Sb4Se3S3 [Pmc21]
functional: r²SCAN with spin–orbit coupling
remark: The undoped crystal's own electrons and holes change the coefficient by 10 μV/K or more up to 10¹⁸ per cm³ at 900 K, and the second set's often at heavier doping and lower temperature too. Those values hang on the gap, and on giving electrons and holes the same relaxation time. r2SCAN usually makes a gap too narrow. HSE06 gives these bands a gap of 1.40 eV
intrinsic Seebeck coefficient at 600 K with DOS scattering: -830 μV K⁻¹
intrinsic Seebeck coefficient at 900 K with DOS scattering: -578 μV K⁻¹